Computed values

formula & space group & functional & result \\
\hline
rhombohedral ZrTiMn4 & R3m & DFT (r2SCAN) & unit-cell volume (hexagonal axes) 277.9 Å³; number of formula units Z 3 \\
rhombohedral GaSb & R-3m & DFT (r2SCAN) & unit-cell volume (hexagonal axes) 349.5 Å³; number of formula units Z 6 \\
LiSnN & R3m & vdW-DF-cx & unit-cell volume (hexagonal axes, 18 atoms) 272.7 Å³ \\
trigonal Ti2W & P-3m1 & DFT (r2SCAN) & unit-cell volume 49.02 Å³; number of atoms in the cell 3 \\
orthorhombic TaV2Ni6Cd3 & Cmmm & HISS+SOC & unit-cell volume (Z = 2) 326.3 Å³; volume per atom 13.59 Å³ \\
rhombohedral MgSnSe2 & R-3m & DFT (r2SCAN) & unit-cell volume (hexagonal axes) 289.8 Å³; number of formula units Z 3; volume per atom 24.15 Å³ \\
trigonal CsGeSbBr6 & P312 & DFT (r2SCAN) & unit-cell volume 373.3 Å³; number of formula units Z 1 \\
tetragonal CaFeCoAs2 & I-4m2 & DFT (PBE) & unit-cell volume (Z = 2) 169.0 Å³ \\
rhombohedral MgTiO3 & R-3c & DFT (r2SCAN) & unit-cell volume (hexagonal axes) 307.2 Å³; number of formula units Z 6 \\
Sn4Pb & I4/m & optB88-vdW & unit-cell volume 309.8 Å³; number of formula units Z 2 \\
monoclinic Zn4CdS2Te3 & Cm & PBEsol+D3 & unit-cell volume 503.2 Å³; number of formula units Z 2; volume per atom 25.16 Å³ \\
rhombohedral ScZr3Co8 & R3m & DFT (r2SCAN) & unit-cell volume (hexagonal axes) 498.2 Å³; number of atoms in the cell 36 \\